{"formula": "MgSc3Ru6Ni2", "sg": "R3m", "xc": "PET-OMat-S (machine-learned potential)", "unit cell volume (hexagonal axes, Z = 3) [Å³]": 562.0, "volume per atom [Å³]": 15.61}
{"formula": "SrO2", "sg": "I4/mmm", "xc": "r2SCAN+SOC", "unit cell volume [Å³]": 83.54, "number of formula units Z": 2, "volume per atom [Å³]": 13.92}